Rb$_2$In$_2$As$_2$O (C2/m) was studied in r2SCAN+rVV10, harmonic, where its highest phonon by r2SCAN with dispersion forces equals 661 cm⁻¹, its vibrational entropy at 298 K by r2SCAN with dispersion forces equals 281.4 J/(mol K), its frequency of the most imaginary phonon by r2SCAN with dispersion forces (negative, or 0 if there is none) equals 0 cm⁻¹, its root-mean-square displacement of In along one axis at 0 K by r2SCAN equals 0.0393 Å, its mean force constant of In by r2SCAN equals 155 N/m and its root-mean-square displacement of In along one axis at 298 K by r2SCAN with dispersion forces equals 0.1026 Å.